First-principles data

crystal & symmetry & functional & result \\
\hline
Co3RuSb12 & R-3 & r²SCAN & states at Fermi level with spin-orbit coupling 0.51 per eV per atom \\
Y4SnC2S & P-6m2 & r²SCAN & states at Fermi level with spin-orbit coupling 0.17 per eV per atom \\
NiPt4Cu4 & I4/mmm & r²SCAN & states at Fermi level with spin-orbit coupling 0.67 per eV per atom; cohesive energy with spin-orbit coupling 4.62 eV/atom \\
SrPdTe & P6_3/mmc & r2SCAN+rVV10 & states at Fermi level with spin-orbit coupling 0.001 per eV per atom \\
BaPd4Sn2 & I4/mcm & r²SCAN & states at Fermi level with spin-orbit coupling 0.42 per eV per atom \\
AuSn5Sb4 & I4/mmm & r2SCAN+rVV10 & states at Fermi level with spin-orbit coupling 0.46 per eV per atom \\
Ir5B4 & P63/mmc & r²SCAN & states at Fermi level with spin-orbit coupling 0.36 per eV per atom; cohesive energy with spin-orbit coupling 6.49 eV/atom \\
CaPd3Au & Imma & r²SCAN & states at Fermi level with spin-orbit coupling 0.45 per eV per atom \\